Calculated properties

Q: What does DFT-r2SCAN give for LiMnUS4 (Imma)?
A: The Mn atomic magnetic moment μ(Mn) is 4.27 μB and the U atomic magnetic moment μ(U) is 1.36 μB.

Task: estimate the r2SCAN+U result for RbFeScF6 (C2).
Answer: Fe atomic magnetic moment μ(Fe) 3.49 μB

Task: estimate the r2SCAN+U result for K2MnF6 (P63mc).
Answer: Mn atomic magnetic moment μ(Mn) 2.50 μB

Task: estimate the DFT-r2SCAN result for Mn₂TiTe₄ (#12).
Answer: Mn atomic magnetic moment μ(Mn) 4.29 μB and Ti atomic magnetic moment μ(Ti) 1.00 μB

Task: estimate the r2SCAN+U result for perovskite YTiO3 (Pnma).
Answer: Ti atomic magnetic moment μ(Ti) 0.68 μB
Experimentally, YTiO3 (Pnma) has an ordered moment of 0.77 μB (powder, for Ti, low temperature, neutron diffraction).

Q: What does DFT-r2SCAN give for Ni₅IrCu₂ (#71)?
A: The Ir atomic magnetic moment μ(Ir) is 0.62 μB.